Computed values

Compound & Symmetry & Theory & Unit cell volume [Å³] & Number of atoms in the cell \\
\hline
intermetallic Co3Pd & P-6m2, No. 187 & BEEF-vdW & 49.50 & 4 \\